When BaAg2As2 (I4/mmm, No. 139) is calculated with r2SCAN, the cell volume (10 atoms) is 235.2 Å³ and the volume per atom is 23.52 Å³.
We ran PBEsol on URuGa (P-62m) and found that its cell volume (Z = 3) is 157.2 Å³.
When LaAgOSe (P4/nmm, No. 129) is calculated with r2SCAN, the cell volume is 160.6 Å³, the number of formula units Z is 2 and the volume per atom is 20.07 Å³.
When CdSiP2 (I-42d, No. 122) is calculated with MS1, the cell volume (16 atoms) is 341.3 Å³.
When RuNiGe2 (P21, No. 4) is calculated with PBEsol, the cell volume is 106.0 Å³ and the number of atoms in the cell is 8.
We ran r2SCAN on MoSn2 (I4/mmm, No. 139) and found that its cell volume is 116.7 Å³ and its number of atoms in the cell is 6.
We ran r2SCAN on GdNiC2 (Cc, No. 9) and found that its cell volume (16 atoms) is 198.6 Å³.
We ran r2SCAN on MgGeF6 (R-3, No. 148) and found that its cell volume (hexagonal axes, Z = 3) is 285.1 Å³ and its volume per atom is 11.88 Å³.
When ordered Sn0.5Ge0.5Te (R-3m, No. 166) is calculated with HSE06+D3, the cell volume (hexagonal axes) is 332.3 Å³, the number of atoms in the cell is 12 and the volume per atom is 27.69 Å³.
We ran r2SCAN on Cd2Mg2S3Te (Pmmm) and found that its cell volume is 170.7 Å³ and its number of atoms in the cell is 8.
When Mg3CdAt8 (I-42m, No. 121) is calculated with LDA, the cell volume is 988.9 Å³ and the number of formula units Z is 2.
We ran r²SCAN+rVV10 on Cu2NiPb (Fm-3m, No. 225) and found that its cell volume is 227.6 Å³ and its number of atoms in the cell is 16.
When Sc4TiNi5 (P4/mmm, No. 123) is calculated with MACE-MPA-0 (machine-learned potential), the cell volume (Z = 1) is 155.4 Å³.
When MnNiZn4Cd2 (P4/mmm, No. 123) is calculated with PBEsol, the cell volume (Z = 1) is 116.0 Å³.
We ran LAK on KEuSiS4 (P21, No. 4) and found that its cell volume is 363.3 Å³ and its number of atoms in the cell is 14.
When Pm3SnSe2 (Immm) is calculated with r²SCAN+rVV10, the cell volume (Z = 2) is 335.0 Å³.